DFT results

With r²SCAN+rVV10 shifted to the HSE06 gap, we obtain for C2H5ClN6PbS (space group No. 14) an onset of direct absorption at 1 per μm of 4.17 eV, a theoretical onset above band gap of 0.04 eV, an onset of direct absorption at 10 per μm of 4.34 eV, a direct absorption at 589 nm of 0.00 per μm and an efficiency of an ideal solar cell 0.5 μm thick by direct absorption of 0.0 %.

With r²SCAN shifted to the HSE06 gap, we obtain for TaCa2TlO6 (space group No. 146) an onset of direct absorption at 1 per μm of 4.26 eV, a theoretical onset above band gap of 0.29 eV, an onset of direct absorption at 10 per μm of 4.48 eV, a direct absorption at 589 nm of 0.00 per μm and an efficiency of an ideal solar cell 0.5 μm thick by direct absorption of 0.0 %.